Calculated properties

Task: estimate the r2SCAN result for Th5C4 (R-3m) (remark: the magnetic order is undecided).
Answer: net moment per formula unit 0.65 μB